Calculated properties

We ran r2SCAN, quasi-harmonic to first order, at constant pressure, with the electrons' part, if any on ThPtSi (I41md) and found that its r2SCAN isobaric heat capacity at 300 K is 72.6 J/(mol K).
When hexagonal LiIO3 is calculated with PBEsol, the absolute entropy at 298.15 K is 108.00 J/(mol K).
We ran PBEsol, harmonic on RaTiS3 (Cmc21) and found that its ratio of upper to lower edge frequency of the lowest phonon band gap (PBEsol, 1 if no gap) is 1, its ZPE (PBEsol) is 34.3 meV/atom, its harmonic lattice entropy at 298 K from PBEsol phonons is 174.0 J/(mol K) and its PBEsol harmonic phonon heat capacity CV at 298 K is 114.5 J/(mol K).
We ran PET-OMAD-S (machine-learned potential) on geikielite (MgTiO3) and found that its lowest zone-centre optic mode frequency (negative when imaginary) is 214.9 cm^-1, its coefficient of linear expansion at 300 K averaged over the three principal axes is 8.667 ppm/K, its macroscopic Grüneisen parameter at 300 K is 1.428, its heat capacity Cp at 300 K is 93.70 J/(mol K) and its absolute entropy at 298.15 K is 76.45 J/(mol K). When it is measured, the linear thermal expansion coefficient is 9.2 10⁻⁶/K (313 to 673 K, commercial dielectric ceramic grade), the heat capacity is 91.88 J/(mol K) (298 K) and the standard entropy is 74.52 J/(mol K) (298 K).